Calculated properties

At the PET-OMAD-S (machine-learned potential) level, LuYO3 (P3m1, no. 156) shows a unit-cell volume of 66.75 Å³, a number of atoms in the cell of 5 and a volume per atom of 13.35 Å³.
At the HSE06 level, Ga5AlSb6 (C222) shows a unit-cell volume (24 atoms) of 696.2 Å³ and a volume per atom of 29.01 Å³.
At the r2SCAN level, BaLaAgS3 (P2_1/m, no. 11) shows a unit-cell volume of 306.3 Å³, a number of atoms in the cell of 12 and a volume per atom of 25.52 Å³.
At the PBEsol level, CsRb4I5 (R-3m, no. 166) shows a unit-cell volume (hexagonal axes) of 1496 Å³ and a number of formula units Z of 3.
According to r2SCAN, SrCa2V2O8 (R-3m) has a unit-cell volume (hexagonal axes) of 509.0 Å³ and a number of atoms in the cell of 39.
According to PBEsol, Cd2Zn3STe4 (R3m, no. 160) has a unit-cell volume (hexagonal axes) of 855.9 Å³ and a number of formula units Z of 3.
According to r2SCAN+D3(BJ)-ATM, MgLa2TiO6 (C2/m) has a unit-cell volume of 241.2 Å³, a number of formula units Z of 2 and a volume per atom of 12.06 Å³.
At the SevenNet-l3i5 (machine-learned potential) level, Ba3CdFe2O6 (C2/m, no. 12) shows a unit-cell volume of 404.9 Å³ and a number of atoms in the cell of 24.
According to optB88-vdW, MoReSe4 (P21/m) has a unit-cell volume (12 atoms) of 261.4 Å³ and a volume per atom of 21.78 Å³.
At the r2SCAN+rVV10 level, geikielite (MgTiO3) (R-3, no. 148) shows a unit-cell volume (hexagonal axes, 30 atoms) of 303.6 Å³ and a volume per atom of 10.12 Å³.
According to r2SCANh, PbMg8Cd3S12 (P1) has a unit-cell volume of 577.2 Å³ and a number of formula units Z of 1.
According to revTPSS, B20 NiSi has a unit-cell volume of 88.56 Å³ and a number of atoms in the cell of 8.
At the r2SCAN level, Pd2Cu8AgAu13 (Cmmm, no. 65) shows a unit-cell volume of 733.9 Å³, a number of formula units Z of 2 and a volume per atom of 15.29 Å³.
At the r2SCAN level, La13Rh4Bi9Te4 (R3) shows a unit-cell volume (hexagonal axes, Z = 3) of 2974 Å³ and a volume per atom of 33.04 Å³.
At the r2SCAN level, Co2Pd2Cu (P4_12_12, no. 92) shows a unit-cell volume of 256.2 Å³ and a number of formula units Z of 4.
According to SevenNet-l3i5 (machine-learned potential), LiCu2Al2 (P4/nmm, no. 129) has a unit-cell volume of 158.5 Å³ and a number of atoms in the cell of 10.
According to r2SCAN+SOC, MgCu2Zn3 (Cmmm, no. 65) has a unit-cell volume (12 atoms) of 176.7 Å³.
According to PBEsol, La3AlC (Pm-3m, no. 221) has a unit-cell volume (Z = 1) of 135.2 Å³ and a volume per atom of 27.03 Å³.
According to r2SCAN+rVV10, PtV2Se6 (C2/m) has a unit-cell volume (Z = 2) of 365.2 Å³.
According to PBE+D3(BJ), TiSnS2Se2 (Pm, no. 6) has a unit-cell volume (6 atoms) of 133.6 Å³.
According to r2SCAN, K2NbVO6 (R3m) has a unit-cell volume (hexagonal axes) of 373.8 Å³ and a number of formula units Z of 3.
According to r2SCAN+rVV10, CrSn3P4 (P21) has a unit-cell volume of 1849 Å³ and a number of formula units Z of 10.
At the HSE06 level, TaPt (Pmma, no. 51) shows a unit-cell volume (4 atoms) of 64.44 Å³.
At the PBE+U level, SrMn2Ta2O9 (Cmc2_1, no. 36) shows a unit-cell volume (Z = 4) of 745.4 Å³.
According to MACE-MPA-0 (machine-learned potential), Zr3TiO8 (Cmmm, no. 65) has a unit-cell volume of 303.6 Å³ and a number of formula units Z of 2.
According to PBEsol0, Ca2FeO3 (P-3m1, no. 164) has a unit-cell volume of 71.88 Å³ and a number of atoms in the cell of 6.
According to PET-OMAD-S (machine-learned potential), Ga2AlAs3 (Cc, no. 9) has a unit-cell volume (24 atoms) of 547.2 Å³ and a volume per atom of 22.80 Å³.
At the r2SCAN level, AgNbO3 (R-3, no. 148) shows a unit-cell volume (hexagonal axes) of 405.0 Å³ and a number of formula units Z of 6.
At the r2SCAN level, NaCaAuHgAs2 (P21/m) shows a unit-cell volume (12 atoms) of 281.4 Å³ and a volume per atom of 23.45 Å³.
At the r2SCAN level, Sc5ZnGa3 (P6_3/mcm, no. 193) shows a unit-cell volume (18 atoms) of 354.2 Å³.
At the PBE level, PbCdSSe (R3m, no. 160) shows a unit-cell volume (hexagonal axes, Z = 3) of 355.8 Å³.
According to r2SCAN+rVV10, ZnH(OH) (P2_1, no. 4) has a unit-cell volume of 177.0 Å³, a number of formula units Z of 4 and a volume per atom of 11.06 Å³.